DFT results

Sr2TiPbO6 in P4/mmm | DFT (PBEsol) | conventional cell volume (Z = 1): 133.6 Å³
IrAg in R-3m | MACE-MPA-0 (machine-learned potential) | cell volume V (hexagonal axes): 94.64 Å³ | number of atoms in the cell: 6
Cu8Al in I4/mmm | r2SCAN+SOC | cell volume (Z = 2): 211.0 Å³
D1a WNi4 | r2SCAN+SOC | cell volume V: 113.5 Å³ | number of formula units Z: 2
dihafnium silicide in I4/mcm | DFT-LDA | cell volume V: 212.2 Å³ | number of formula units Z: 4
ordered Hf0.5Zr0.5O2 in P-4m2 | r2SCAN meta-GGA | unit cell volume: 66.68 Å³ | number of atoms in the cell: 6
AuSe3 in P2/c | optB86b-vdW | cell volume (16 atoms): 379.8 Å³
TiGeSe3 in Fddd | r2SCAN+rVV10 | unit-cell volume (Z = 16): 1849 Å³
K4Mg4As2BiSb in I4mm | r2SCAN meta-GGA | cell volume (24 atoms): 713.7 Å³
InSc2Al4N7 in R3m | PET-MAD-S 1.6 (machine-learned potential) | volume of the unit cell (hexagonal axes, Z = 3): 514.4 Å³ | volume per atom: 12.25 Å³
SrCu3Rh4O12 in Im-3 | r2SCAN+U | volume of the unit cell: 415.6 Å³ | number of formula units Z: 2
NbNiNO in P4/nmm | DFT-LDA | unit cell volume: 72.32 Å³ | number of formula units Z: 2
sodium manganese dioxide in I4_1/amd | r2SCAN+U | cell volume (Z = 8): 340.2 Å³
ZrPdGe in Pnma | r2SCAN meta-GGA | unit cell volume: 205.7 Å³ | number of atoms in the cell: 12 | volume per atom: 17.14 Å³
ScAu5Si in P4/mmm | DFT (PBEsol) | unit cell volume (Z = 1): 123.3 Å³ | volume per atom: 17.62 Å³
scheelite-type yttrium arsenate in I4_1/a | r2SCAN meta-GGA | unit-cell volume (Z = 4): 279.8 Å³ | volume per atom: 11.66 Å³
CrPt9Ga2 in P4/mmm | r2SCAN meta-GGA | volume of the unit cell (12 atoms): 178.8 Å³ | volume per atom: 14.90 Å³
InNb3O9 in Cc | r2SCAN+rVV10 | unit cell volume (52 atoms): 633.9 Å³
Rb2PdHg2Cl8 in C2/m | PET-OMat-S (machine-learned potential) | unit cell volume: 821.1 Å³ | number of atoms in the cell: 26 | volume per atom: 31.58 Å³
zirconium tetrachloride in I-42m | r2SCAN+D3(BJ) | cell volume V: 313.8 Å³ | number of formula units Z: 2 | volume per atom: 31.38 Å³
ScSi3Te6 in R3 | r2SCAN+D4 | cell volume (hexagonal axes, 30 atoms): 896.7 Å³
Lu3Al2 in P42/mnm | r2SCAN meta-GGA | unit cell volume (Z = 4): 473.4 Å³
V3GeC in Cmcm | r2SCAN meta-GGA | cell volume V: 237.8 Å³ | number of formula units Z: 4
Pb2Zn2Se3Te in Pm | r2SCAN meta-GGA | unit-cell volume (8 atoms): 231.0 Å³
K4Ga3AlSi4O16 in I-4 | DFT (PBEsol) | volume of the unit cell: 852.9 Å³ | number of formula units Z: 2
SrZnVO4 in I4mm | PET-OMat-S (machine-learned potential) | cell volume V (14 atoms): 182.0 Å³
ZrGeSi2O8 in Pm | rigid-ion Morse (force field) | cell volume: 116.3 Å³ | number of atoms in the cell: 12
Tl3TaS4 in Pmn2_1 | DFT (PBE) | unit cell volume (Z = 2): 556.5 Å³
η-AuSn4 in Ccce | DFT (PBEsol) | volume of the conventional unit cell (Z = 4): 498.0 Å³
H2PbO2 in Cm | MACE-MPA-0 (machine-learned potential) | cell volume V (Z = 4): 255.1 Å³
BeZn3S4 in Fmm2 | SOGGA11 | cell volume V (Z = 4): 593.2 Å³
Ti2CrMn2Fe in C2/m | MACE-MPA-0 (machine-learned potential) | volume of the conventional unit cell: 156.3 Å³ | number of formula units Z: 2